Computed values

| formula | symmetry | system | method | remark | result |
|---|---|---|---|---|---|
| Al1 Au2 Pd3 | Cmmm, orthorhombic | - | r2SCAN | metallic, and in good metals electrons carry most of the heat | bulk/shear modulus ratio 4.07; longitudinal sound velocity vL 4.10 km/s; transverse sound velocity 1.76 km/s; average elastic wave velocity vm 1.99 km/s; θD 238 K; minimum phonon thermal conductivity 0.68 W/mK |
| Ba3 O7 Ru2 | I4/mmm, tetragonal | - | r2SCAN | - | atomic volume 14.4 A^3/atom |
| Ag1 Ba1 Ge1 Rh1 | P4/nmm, tetragonal | - | r2SCAN | - | nearest-neighbour bond length d(Rh–Ge) 2.43 Å; minimum Ag–Ag interatomic distance 2.91 Å; nearest-neighbour bond length d(Ba–Ge) 3.39 Å |
| Ga3 Sc2 Zr1 | Cmmm, orthorhombic | - | r2SCAN | - | unscreened free-electron (Drude) plasma energy 3.93 eV; minimum principal-axis bare plasma energy ħω_p,min 3.41 eV; lowest bulk plasmon energy 14.80 eV; plasmonic quality factor −ε1/ε2 at 633 nm 0.06; αs (opaque sample) 41 %; daylight transmittance of a 10 nm film 19 % |
| Al1 F1 Ge1 Sr1 | P4/nmm, tetragonal | at 300 K | r2SCAN | - | median free path ℓ of the phonons that carry heat 15 nm; median group velocity of heat-carrying phonons 2.3 km/s; median heat-carrier lifetime 7.4 ps |
| Ge2 Sn2 Zr5 | Cmce, orthorhombic | - | r2SCAN | - | unscreened free-electron (Drude) plasma energy 2.63 eV; minimum principal-axis bare plasma energy ħω_p,min 2.04 eV; lowest bulk plasmon energy 16.62 eV; αs (opaque sample) 49 %; daylight transmittance of a 10 nm film 29 %; width of the hyperbolic region 0.00 eV |
| C2 O6 Rb1 Sm1 | C2/c, monoclinic | - | r2SCAN | - | high-frequency dielectric constant 2.71; ionic dielectric constant ε_ion 4.87; index of refraction (n) 1.65; optical anisotropy Δn 0.111; sub-gap reflectivity R 0.060; electronic polarisability 12.2 Å³ per formula unit |
| Ta3Ru5B2 | P4/mbm | (210) surface | r2SCAN+rVV10 | - | specific surface energy 3.61 J/m² |
| ordered Sc0.25Ga0.75N | Cm, monoclinic | - | HSE06 | - | calculated Eg (direct) 3.42 eV; bandgap calculated with spin–orbit coupling (SOC) 3.37 eV |
| C34H22F4 | P-1 | - | r2SCAN+rVV10 | - | formation enthalpy -0.10 eV per atom |
| As1 Au1 S2 | Pm, monoclinic | - | rev-vdW-DF2 | - | lowest optical-branch frequency at the BZ center (negative for an imaginary mode) 65.14 cm^-1 |
| Ag2 Ba1 Sn2(103) surface | I4/mmm, tetragonal | top layer Ag, then Sn | r2SCAN | - | direction-averaged surface stress (tensile positive) -0.3 N/m |
| Ag1 Bi1 Fe2 O8 | P1, triclinic | - | r2SCAN | - | energy above the ground-state hull 91 meV atom⁻¹; cohesive energy 4.03 eV per atom; calculated density 6.07 g/cm3; DFT+SOC formation energy -0.896 eV per atom |
| Al3 Cu2 La3(001) surface | Cmcm, orthorhombic | top layer LaAl, then La | r2SCAN | - | vacuum work function 2.87 eV |
| PdScF6 | P-1 | - | r2SCAN | - | mean combined spin moment of each Pd atom and the polarization it induces 1 Bohr magnetons |
| La4PdGe | Pmmn | - | r2SCAN | - | Drude plasma energy ħΩ_p 2.72 eV; Fermi-surface rms average of vF 2.89 ×10⁵ m/s; ρ·λ 20.8 ×10⁻¹⁶ Ω m²; lowest free-carrier plasma energy 2.31 eV; largest principal plasma frequency 3.02 eV; product of resistivity and electron mean free path along the most favourable axis 17.2 ×10⁻¹⁶ Ω m² |
| Ag2 Be1 Ge1 Te4 | I-4, tetragonal | temperature: 300 | Boltzmann equation in r2SCAN+rVV10 | - | average lattice thermal conductivity at room temperature from the Boltzmann transport equation with r2SCAN 1.54 W/mK; r2SCAN BTE phonon thermal conductivity κph in the direction of poorest heat conduction at room temperature 1.34 W/mK; max-to-min anisotropy ratio of the phonon thermal conductivity at room temperature from r²SCAN BTE calculations 1.22; mean relative phonon linewidth at room temperature (BTE, r2SCAN) 2.91 %; ratio of coherence conductivity κc to total lattice thermal conductivity κL at room temperature (BTE with the r2SCAN functional) 5.34 % |
| Cd0.25Mg0.75Se/MgS0.4375Te0.5625 on Cd0.6875Mg0.3125Se(001) | - | - | HSE06 + spin-orbit coupling | - | conduction-band edge of the second layer above that of the first layer 0.668 eV; valence-band edge of the first layer above that of the second layer -0.619 eV; calculated Eg(first layer) 2.80 eV; calculated Eg(second layer) 2.84 eV |
| amorphous Si68Li21Y11 oxide | - | - | r2SCAN+rVV10 | a learned potential made the glass | harmonic phonon specific heat at 100 K 0.270 J/g·K; harmonic phonon specific heat at 150 K 0.422 J/g·K; harmonic phonon specific heat at 200 K 0.547 J/g·K; harmonic phonon specific heat at 250 K 0.649 J/g·K; harmonic phonon specific heat at room temperature 0.732 J/g·K; harmonic phonon specific heat at 400 K 0.856 J/g·K |
| Al2InGa2As5 | Cm | +2.4% biaxial strain in the (010) plane, other dimensions held | PBEsol | - | lowest optical-branch frequency at the BZ center (negative for an imaginary mode) 53.72 cm^-1 |
| Al1 Ge1 Si4 Ti3(133) surface | Cmc2_1, orthorhombic | slab: large | r2SCAN | - | energy of adsorption of OH (r²SCAN meta-GGA) -1.70 eV |
| Al4 Au3 Sr2 Zn1 | P-4m2, tetragonal | - | r2SCAN | - | width of the hyperbolic region 0.00 eV; mean imaginary part of the interband dielectric function from 800 to 2500 nm 32 |
| Al2 N4 Sc1 Y1 | P4mm, tetragonal | - | r2SCAN+D3(BJ)-ATM | - | formation enthalpy -1.58 eV per atom |
| Cd2 In1 Na1 S4 | I-42m, tetragonal | - | PBEsol | - | lowest optical-branch frequency at the BZ center (negative for an imaginary mode) 61.04 cm^-1 |